Q: What does PBEsol give for Pt2CoHf (I4/mmm, #139)?
A: The net magnetic moment per f.u. is 1.43 μB.

Q: What does r²SCAN give for AlRu4Si3 (I4/mmm, #139)?
A: The net magnetic moment per f.u. is 0.00 μB.

Q: What does r²SCAN give for Bi3LaTe6 (P2_1/m, #11)?
A: The net magnetic moment per f.u. is 0.00 μB.

Task: estimate the r2SCAN+rVV10 result for SbOCl (P21/m).
Answer: net magnetic moment per f.u. 0.00 μB

Task: estimate the r²SCAN result for kaliochalcite (Cu2KH3S2O10).
Answer: net magnetic moment per f.u. 0.00 μB

Q: What does r²SCAN give for ReTiGe (P-62m, #189)?
A: The net magnetic moment per f.u. is 0.00 μB.

Task: estimate the r²SCAN result for Au2Os3Hf4K (P4/mmm, #123).
Answer: net magnetic moment per f.u. 0.00 μB

Task: estimate the r²SCAN result for AgCaAsS3 (P2_13, #198).
Answer: net magnetic moment per f.u. 0.00 μB